* CaLaAlO$_{4}$ (No. 107), O vacancy (V$_{O}$): the study of a defect (r2SCAN, against HSE06's band edges) O vacancy formation energy under O-poor conditions with the Fermi level at mid-gap -1.34 eV